We ran r²SCAN on Mg4CuAu2 (R-3m) and found that its ε_2^inter(0.5 eV) is 53, its ε_2^inter(0.75 eV) is 63, its ε_2^inter(1 eV) is 61, its ε_2^inter(1.25 eV) is 37, its ε_2^inter(1.5 eV) is 20 and its ε_2^inter(2 eV) is 12.
We ran r²SCAN on La3AgGa3Ge2 (P-62m) and found that its ε_2^inter(0.5 eV) is 49, its ε_2^inter(0.75 eV) is 52, its ε_2^inter(1 eV) is 38, its ε_2^inter(1.25 eV) is 31, its ε_2^inter(1.5 eV) is 30 and its ε_2^inter(2 eV) is 30.
We ran r²SCAN on LaZn₄Si₃ (P4/mmm, no. 123) and found that its ε_2^inter(3 eV) is 19 and its ε_2^inter(5 eV) is 7.7.
When ordered NiTe₀.₅Se₀.₅ (Cm, no. 8) is calculated with r²SCAN, the ε_2^inter(0.5 eV) is 71, the ε_2^inter(0.75 eV) is 53, the ε_2^inter(1 eV) is 43, the ε_2^inter(1.25 eV) is 32, the ε_2^inter(1.5 eV) is 20 and the ε_2^inter(2 eV) is 10.
When Y₃GaSi₃ (Imm2, no. 44) is calculated with r²SCAN, the ε_2^inter(3 eV) is 12 and the ε_2^inter(5 eV) is 9.7.
When SrPt₂CuSi₂ (P3̄m1, no. 164) is calculated with r²SCAN, the ε_2^inter(0.5 eV) is 35, the ε_2^inter(0.75 eV) is 10, the ε_2^inter(1 eV) is 11, the ε_2^inter(1.25 eV) is 8.9, the ε_2^inter(1.5 eV) is 8.1 and the ε_2^inter(2 eV) is 7.1.
When ThZnGe₂ (I4/mmm, no. 139) is calculated with r²SCAN, the ε_2^inter(0.5 eV) is 73, the ε_2^inter(0.75 eV) is 24, the ε_2^inter(1 eV) is 24, the ε_2^inter(1.25 eV) is 27, the ε_2^inter(1.5 eV) is 25 and the ε_2^inter(2 eV) is 20.
When MgIr₂Al₃ (Cmmm, no. 65) is calculated with r²SCAN, the ε_2^inter(3 eV) is 4.3 and the ε_2^inter(5 eV) is 8.2.